Compound	Symmetry	Method	Remark	Result
In$_2$BaTe$_4$	I422	HSE06 hybrid DFT	-	volume of the conventional unit cell (14 atoms) 536.7 Å³; volume per atom 38.34 Å³
Rh3Te2	Cmcm	vdW-DF3-opt2	-	volume of the conventional unit cell (Z = 4) 361.8 Å³
Tl$_3$PS$_4$	Pnma	RPBE	it relaxed far from the starting structure	volume of the conventional unit cell 1173 Å³; number of formula units Z 4
CuCsSe	P2$_1$/m	GGA-PBEsol	-	volume of the conventional unit cell 211.5 Å³; number of atoms in the cell 6